{"formula": "ordered SiTe1.5S0.5", "sg": "Cm, No. 8", "case": "conduction electrons", "xc": "r2SCAN+SOC", "remark": "The undoped crystal's own electrons and holes change the coefficient by 10 μV/K or more up to 10¹⁸ per cm³ at 900 K, and the second set's often at heavier doping and lower temperature too. Those values hang on the gap, and on giving electrons and holes the same relaxation time. r2SCAN usually makes a gap too narrow. HSE06 gives these bands a gap of 1.38 eV", "S at carrier concentration 1e+18 cm⁻³ and T = 300 K [μV K⁻¹]": -419, "S at carrier concentration 1e+19 cm⁻³ and T = 300 K [μV K⁻¹]": -227, "S at carrier concentration 1e+20 cm⁻³ and T = 300 K [μV K⁻¹]": -77}
{"formula": "C10H12CuN8S2", "sg": "P21/c", "xc": "r2SCAN+rVV10", "hole effective mass at 11° from the c axis [m0]": 7.2, "hole effective mass along the b axis [m0]": 7.9, "hole effective mass at 11° from the a* axis [m0]": 24}
{"formula": "AuGa2", "sg": "Fm-3m, No. 225", "xc": "PBEsol", "density [g cm⁻³]": 9.929, "mean distance to the closest neighbouring atom [Å]": 2.634, "a [Å]": 6.083, "mean distance d_avg of the 4 nearest atoms from the Ga site [Å]": 2.634, "measured": "a = 6.07 Å (fluorite type (C1))"}
{"formula": "SrSnGeO5", "sg": "C2/c", "case": "holes", "xc": "HSE06+SOC", "peak relaxation-time-normalized power factor at 300 K [×10¹⁰ W/(m K² s)]": 15, "peak relaxation-time-normalized power factor at 600 K [×10¹⁰ W/(m K² s)]": 20, "peak relaxation-time-normalized power factor at 900 K [×10¹⁰ W/(m K² s)]": 20}
{"formula": "TlRe3Se4Cl2", "sg": "P-1, No. 2", "case": "O dopant on a Cl site (O_Cl), 2i, frac. coords. 0.08 0.92 0.24, growth conditions minimizing the defect's E_form", "xc": "r2SCAN+rVV10 with HSE06 band edges", "remark": "further charges may be stable", "formation energy in the -1 charge state with the Fermi level at the valence band maximum [eV]": 2.12}
{"formula": "RbAsClF3", "sg": "P-1, No. 2", "xc": "r2SCAN", "Vzz(Rb) [×10²¹ V/m²]": 1.14, "EFG asymmetry parameter η at the Rb site": 0.41, "Rb NQCC (absolute value) [MHz]": 3.68, "highest-frequency Rb NQR line [MHz]": 1.89, "Vzz(As) [×10²¹ V/m²]": -23.9, "EFG asymmetry parameter η at the As site": 0.10}
{"formula": "RbSnSb", "sg": "R3m", "xc": "r2SCAN+rVV10", "energy above the convex hull [meV atom⁻¹]": 0.0, "cohesive energy per atom [eV/atom]": 2.79, "density [g cm⁻³]": 4.70, "formation energy per atom including spin-orbit coupling [eV/atom]": -0.426}
{"formula": "Pt2VSe3", "sg": "P21/m, No. 11", "xc": "HSE06", "calculated energy gap [eV]": 0.0}
{"formula": "CaAgSeBr", "sg": "R-3m, No. 166", "xc": "r2SCAN+rVV10", "Vzz(Ag) [×10²¹ V/m²]": -0.63, "EFG asymmetry parameter η at the Ag site": 0.00, "Vzz(Ca) [×10²¹ V/m²]": 0.73, "EFG asymmetry parameter η at the Ca site": 0.00, "Ca NQCC (absolute value) [MHz]": 0.719, "highest-frequency Ca NQR line [MHz]": 0.154}
{"formula": "Bi2CoRuO8", "sg": "Cmmm", "case": "at 600 K", "xc": "r2SCAN+U", "size of cubic forces relative to harmonic forces in per cent for classical thermal motion": 22, "four-phonon scattering as a percentage of all scattering of heat-carrying phonons": 11, "coherences' conductivity κC as a percentage of total lattice thermal conductivity": 8}
{"formula": "KNpGeO5", "sg": "C2/c, No. 15", "xc": "r2SCAN", "Ge–O nearest-neighbor distance [Å]": 1.76, "Np–O nearest-neighbor distance [Å]": 2.07, "K–O nearest-neighbor distance [Å]": 2.60}
{"formula": "a-Si0.87Ca0.13O1.87", "xc": "r2SCAN+rVV10", "remark": "a learned potential made the glass; this method failed its lab check; its conductivities tend to be low", "kAF (T = 100 K) [W m⁻¹ K⁻¹]": 0.460, "kAF (T = 150 K) [W m⁻¹ K⁻¹]": 0.630, "kAF (T = 200 K) [W m⁻¹ K⁻¹]": 0.747, "kAF (T = 250 K) [W m⁻¹ K⁻¹]": 0.831, "kAF (T = 400 K) [W m⁻¹ K⁻¹]": 0.981, "kAF (T = 500 K) [W m⁻¹ K⁻¹]": 1.04}
{"formula": "Pt2In3", "sg": "P-3m1, No. 164", "xc": "r2SCAN", "high-energy cut-off of the phonon spectrum [meV]": 23}
{"formula": "ZnBeSe2", "sg": "Pna21", "case": "(110) surface, ending in ZnSe over ZnSe, from the bulk band edges", "xc": "HSE06", "surface ionization potential (IP) [eV]": 6.2}
{"formula": "Ca2Ni2Al", "sg": "Immm", "xc": "r2SCAN", "atomic volume [Å³ per atom]": 20}
{"formula": "stannite-type Cu2CdSiTe4", "case": "H interstitial (H_i), growth conditions giving the lowest defect formation energy", "xc": "r2SCAN+rVV10 with HSE06 band edges", "formation energy in the +1 charge state with the Fermi level at the valence band maximum [eV]": 1.36, "formation energy in the -1 charge state with the Fermi level at the valence band maximum [eV]": 2.19}
{"formula": "Mg2ZrZn9", "sg": "R-3m, No. 166", "xc": "r2SCAN", "reflectance at 450 nm [%]": 62, "reflectance at 550 nm [%]": 61, "reflectance at 633 nm [%]": 57, "reflectance at 650 nm [%]": 58}
{"formula": "Sr2Co(SeO3)3", "sg": "P-1, No. 2", "case": "evaluated at temperature T = 300 K", "xc": "r2SCAN+U", "frequency at which the normalised accumulated lattice thermal conductivity for 100 nm crystallites reaches 50% [1/cm]": 40, "frequency at which the normalised accumulated lattice thermal conductivity for 100 nm crystallites reaches 90% [1/cm]": 129}
{"formula": "kuksite (Pb3Zn3(TeO6)(PO4)2)", "xc": "r2SCANh", "calculated minimum direct band gap [eV]": 4.74, "calculated band-gap energy (incl. SOC) [eV]": 4.33, "density [g cm⁻³]": 6.47, "decomposition energy (negative if stable) [meV atom⁻¹]": -25, "measured": "band gap 4.9 eV (trigonal), density 6.469 g/cm³ (trigonal, calculated from X-ray cell)"}
{"formula": "Cs2Pd2USe4", "sg": "C2/m", "xc": "r2SCAN+rVV10", "μ_Pd [Bohr magnetons]": -0.09, "μ_U [Bohr magnetons]": 1.79}
{"formula": "Pb5Mg2Se2Te5", "sg": "R3m", "case": "+0.5% biaxial strain in the (0001) plane", "xc": "HSE06", "calculated energy gap [eV]": 0.9}
{"formula": "K2Sn2S5", "sg": "C2/c, No. 15", "case": "hole-type charge carriers", "xc": "r2SCAN+SOC", "S at carrier concentration 1e+18 cm⁻³ and T = 600 K [μV K⁻¹]": 685, "S at carrier concentration 1e+19 cm⁻³ and T = 600 K [μV K⁻¹]": 487, "S at carrier concentration 1e+20 cm⁻³ and T = 600 K [μV K⁻¹]": 291, "S at carrier concentration 1e+21 cm⁻³ and T = 600 K [μV K⁻¹]": 117}
{"formula": "SrCaSn", "sg": "Pnma, No. 62", "case": "hole-type charge carriers", "xc": "r2SCAN+SOC", "remark": "The undoped crystal's own electrons and holes change the coefficient by 10 μV/K or more up to 10¹⁸ per cm³ at 600 K and up to 10¹⁹ at 900 K, and the second set's often at heavier doping and lower temperature too. Those values, of which some even have their sign reversed, hang on the gap, and on giving electrons and holes the same relaxation time. r2SCAN usually makes a gap too narrow. HSE06 gives these bands a gap of 0.64 eV", "S at carrier concentration 1e+18 cm⁻³ and T = 300 K [μV K⁻¹]": 480, "S at carrier concentration 1e+19 cm⁻³ and T = 300 K [μV K⁻¹]": 285, "S at carrier concentration 1e+20 cm⁻³ and T = 300 K [μV K⁻¹]": 117, "S at carrier concentration 1e+21 cm⁻³ and T = 300 K [μV K⁻¹]": 39}
{"formula": "VAu6In", "sg": "P4/mmm, No. 123", "xc": "r2SCAN", "atomic volume [Å³ per atom]": 18}